Simulation summary

With r2SCAN+rVV10, we obtain for Th5Ge4Te (Immm, No. 71) a plasma frequency along a of 3.20 eV, a plasma frequency along b of 3.70 eV, a plasma frequency along c of 2.35 eV and a highest plasma frequency of any direction of 3.70 eV.
With r2SCAN+rVV10, we obtain for Pnma PdSi(111) on Fm-3m CaO(100), fit 2 (remark: this method failed a lab check: work of separation) a work of separation of 1.09 J/m².